Computed values

formula	theory	remark	Young's modulus E [GPa]	mean bond distance [Å]	formation energy relative to the pure elements [eV/atom]	hydrostatic pressure [GPa]
glassy SiBCH (atomic ratio Si:B:C:H = 44:30:18:8, 2.402 g/cc)	r²SCAN+rVV10	a learned potential made the glass	156.950	1.995	0.302	-1.080
amorphous Si64C19H12N5 at 2.331 g/cm³	r²SCAN+rVV10	a learned potential made the glass	132	2.111	0.106	-3.0